| Crystal | Space group | Method | Result |
|---|---|---|---|
| monoclinic Tl$_{3}$MnSn$_{2}$Te$_{6}$ | C2/m, #12 | r2SCAN+rVV10 | total spin moment 3.92 μB per formula unit |
| Rb2Tl2In | Fmm2 | r2SCAN+rVV10 | magnetic moment 0.00 μB/formula unit |